MgHgGe2P4 in I-4, no. 82 by AM05 => unit-cell volume (16 atoms) 356.5 Å³
xenotime YPO4 in I41/amd by PET-OMAD-S (machine-learned potential) => unit-cell volume 285.2 Å³, number of formula units Z 4
ZrNi2Sb2 in I4/mmm, no. 139 by MS-PBEl => unit-cell volume (Z = 2) 180.1 Å³
Mo2Si4O7(PO4)4 in P-1, no. 2 by r²SCAN+U => unit-cell volume 457.1 Å³, number of atoms in the cell 33, volume per atom 13.85 Å³